{"formula": "Pbca HfO2(010) on R-3m Bi2Te2Se(0001)", "xc": "r²SCAN+rVV10 with HSE06 band edges", "band offset VBM(HfO2) − VBM(Bi2Te2Se) [eV]": -2.84, "band offset CBM(HfO2) − CBM(Bi2Te2Se) [eV]": 2.87}
{"formula": "P3121 Se(10-10) on P63/mmc WSe2(0001)", "xc": "r²SCAN+rVV10 with HSE06 band edges", "band offset VBM(Se) − VBM(WSe2) [eV]": -0.250, "band offset CBM(Se) − CBM(WSe2) [eV]": -0.0903}